With r2SCAN+rVV10, we obtain for SnO [Cmce] a volume of the conventional unit cell (16 atoms) of 282.7 Å³.
With MACE-MPA-0 (machine-learned potential), we obtain for LaCu3P2 [C2/m] a unit cell volume (24 atoms) of 393.7 Å³.
Calculations on Cs3HSe2O8 phase III with GGA-PBEsol yield a unit cell volume (28 atoms) of 540.6 Å³.
Calculations on ZrCrAs [Pnma] with HSE yield a volume of the conventional unit cell of 204.5 Å³, a number of formula units Z of 4 and a volume per atom of 17.04 Å³.
With PBEsol+D3, we obtain for MgZn2In2Se6 [P1] a unit cell volume of 273.3 Å³ and a number of atoms in the cell of 11.
Calculations on rock-salt SnSe [Fm-3m] with LDA yield a volume of the conventional unit cell of 210.9 Å³ and a number of atoms in the cell of 8.
With GGA-PBEsol, we obtain for NaCl-type lanthanum monoantimonide a unit cell volume of 268.6 Å³ and a number of formula units Z of 4.
Calculations on Fe2Ni3Ge [P-3m1] with SevenNet-l3i5 (machine-learned potential) yield a cell volume (Z = 2) of 140.5 Å³.
Calculations on Ca2ZrVS6 [P-3m1] with SevenNet-l3i5 (machine-learned potential) yield a volume of the conventional unit cell of 231.8 Å³, a number of formula units Z of 1 and a volume per atom of 23.18 Å³.
With GGA-PBEsol, we obtain for calcium titanium trioxide (CaTiO3) [P4/mbm] a unit cell volume of 111.2 Å³ and a number of atoms in the cell of 10.
Calculations on Co2Ag2CuIr [C2/m] with r²SCAN yield a cell volume (Z = 4) of 338.9 Å³.
Calculations on CdHgS2 [P2_1] with GGA-PBEsol yield a volume of the conventional unit cell of 400.4 Å³ and a number of formula units Z of 4.
With r²SCAN, we obtain for TiWC2 [R3m] a unit cell volume (hexagonal axes, 12 atoms) of 123.4 Å³ and a volume per atom of 10.28 Å³.
Calculations on Ca4Zn4As2Te3Se2 [P-3m1] with r2SCAN+rVV10 yield a unit-cell volume of 382.8 Å³ and a number of formula units Z of 1.
With PET-OMat-S (machine-learned potential), we obtain for TaVRu2 [P4/mmm] a unit cell volume of 59.19 Å³ and a number of formula units Z of 1.
Calculations on PtAg3 [R-3m] with EAM (force field) yield a conventional cell volume (hexagonal axes, 12 atoms) of 193.1 Å³.
Calculations on Pt6CoPdSi8 [Pm] with GGA-PBEsol yield a unit cell volume of 230.0 Å³ and a number of formula units Z of 1.
Calculations on KBiHf2O6 [Pmm2] with GGA-PBEsol yield a unit cell volume of 138.9 Å³, a number of formula units Z of 1 and a volume per atom of 13.89 Å³.
Calculations on Sn2Ge2Se3Te [Pmmm] with PET-OMat-S (machine-learned potential) yield a unit cell volume (8 atoms) of 213.2 Å³.
With r2SCAN+rVV10, we obtain for ZrHfMo [I4mm] a unit cell volume of 119.2 Å³ and a number of formula units Z of 2.
With r2SCAN+D4, we obtain for Mg2KInS4 [I-42m] a unit-cell volume of 394.5 Å³ and a number of formula units Z of 2.
With PET-MAD-S 1.6 (machine-learned potential), we obtain for TiSiC2 [P3m1] a unit cell volume of 93.48 Å³ and a number of atoms in the cell of 8.
With GGA-PBE, we obtain for LiIrZnAl [F-43m] a volume of the conventional unit cell (Z = 4) of 220.5 Å³ and a volume per atom of 13.78 Å³.
Calculations on Ti4WN5 [I4/m] with r²SCAN yield a cell volume of 192.6 Å³, a number of atoms in the cell of 20 and a volume per atom of 9.630 Å³.
Calculations on lithium metaborate (LiBO2) [Pca2_1] with r²SCAN yield a conventional cell volume (Z = 4) of 140.6 Å³.
Calculations on ilmenite-type magnesium metagermanate [R-3] with r²SCAN yield a volume of the unit cell (hexagonal axes) of 290.7 Å³, a number of atoms in the cell of 30 and a volume per atom of 9.690 Å³.
With r2SCAN+D3(BJ), we obtain for Y2SeO5 [Aem2] a unit-cell volume of 911.0 Å³ and a number of atoms in the cell of 64.
Calculations on LiSr2CBr [P4/mmm] with GGA-PBE yield a volume of the unit cell of 126.3 Å³, a number of atoms in the cell of 5 and a volume per atom of 25.27 Å³.
Calculations on ordered WSe0.25Te1.75 [P3m1] with r2SCAN+rVV10 yield a unit cell volume (12 atoms) of 301.7 Å³.
With r2SCAN+rVV10, we obtain for Tl2Ca2US6 [C2/m] a cell volume (22 atoms) of 605.7 Å³ and a volume per atom of 27.53 Å³.
Calculations on InGa3Al2N6 [C222] with GGA-PBEsol yield a unit cell volume of 280.2 Å³ and a number of formula units Z of 2.
With r²SCAN, we obtain for Cu2InGaO4 [P-3m1] a cell volume of 98.48 Å³, a number of formula units Z of 1 and a volume per atom of 12.31 Å³.